Calculated properties

Crystal & Space group & Case & Method & Result \\
\hline
PbTe0.629S0.371 & Fm-3m & random alloy & r2SCAN+rVV10 & avg. NN spacing (Pb–Te) 3.22 Å; avg. NN spacing (Pb–S) 3.06 Å \\
SrGd1.75Y0.25O4 & Pnma & random alloy & r2SCAN & avg. NN spacing (Gd–O) 2.33 Å; avg. NN spacing (Y–O) 2.30 Å \\